First-principles data

* tetragonal AgZr₂H₃ (space group No. 129): r2SCAN net magnetic moment 0.00 μB/formula unit